Calculated properties

| Compound | Space group | Functional | Result |
|---|---|---|---|
| Hf4 Pd3 Rh1 | Pm, #6 | r²SCAN | states at the Fermi level per eV per atom of its element (Hf 5d) 0.94; states at the Fermi level per eV per atom of its element (Rh 4d) 0.19; states at the Fermi level per eV per atom of its element (Pd 4d) 0.13 |
| Y2Ir2Ga | C2/c | r²SCAN | states at the Fermi level per eV per atom of its element (Y 4d) 0.59; states at the Fermi level per eV per atom of its element (Ir 5d) 0.54; states at the Fermi level per eV per atom of its element (Ga 4s) 0.059; states at the Fermi level per eV per atom of its element (Ga 4p) 0.49 |
| Co1 Fe1 Mn1 Sb1 | F-43m, #216 | r²SCAN | states at the Fermi level per eV per atom of its element (Mn 3d) 0.36; states at the Fermi level per eV per atom of its element (Fe 3d) 0.89; states at the Fermi level per eV per atom of its element (Co 3d) 0.32; states at the Fermi level per eV per atom of its element (Sb 5s) 0.013; states at the Fermi level per eV per atom of its element (Sb 5p) 0.13 |
| Co2 La2 Mg3 | C2/m, #12 | r²SCAN | states at the Fermi level per eV per atom of its element (La 5d) 0.64; states at the Fermi level per eV per atom of its element (La 4f) 0.072; states at the Fermi level per eV per atom of its element (Co 3d) 0.49 |
| Ga3 Hf4 Ir1 | Pmm2, #25 | r²SCAN | states at the Fermi level per eV per atom of its element (Hf 5d) 0.66; states at the Fermi level per eV per atom of its element (Ir 5d) 0.29; states at the Fermi level per eV per atom of its element (Ga 4s) 0.008; states at the Fermi level per eV per atom of its element (Ga 4p) 0.19 |
| Co1 Rh2 Te4 | C2/m, #12 | r²SCAN | states at the Fermi level per eV per atom of its element (Co 3d) 0.47; states at the Fermi level per eV per atom of its element (Rh 4d) 0.21; states at the Fermi level per eV per atom of its element (Te 5s) 0.012; states at the Fermi level per eV per atom of its element (Te 5p) 0.20 |
| SrPd2Au3 | P6/mmm | r²SCAN | states at the Fermi level per eV per atom of its element (Sr 4d) 0.17; states at the Fermi level per eV per atom of its element (Pd 4d) 0.17; states at the Fermi level per eV per atom of its element (Au 5d) 0.076 |
| Ag1 Ca1 O2 | Cmmm, #65 | r²SCAN | states at the Fermi level per eV per atom of its element (Ag 4d) 0.28; states at the Fermi level per eV per atom of its element (Ca 3d) 0.012; states at the Fermi level per eV per atom of its element (O 2p) 0.22 |